First-principles data

We ran DFT (r2SCAN) on Y6AuP2Se3 (space group C2/m) and found that its absorptive part ε_2 of the interband dielectric function averaged from 800 to 2500 nm is 23.
We ran r2SCAN with HSE06 band edges on F at the S position in Cu2AlBS4 (space group I-4) and found that its number of unpaired electrons (q = +1) is 0.00, its number of unpaired electrons (q = 0) is 1 and its number of unpaired electrons (q = -1) is 0.00.
We ran DFT (r2SCAN) on Be3Zn3S4Te2 (space group P3m1) and found that its m_e* is 0.24 m_e.
When alpha-TiAu is calculated with AM05, the E_form is -0.46 eV/atom.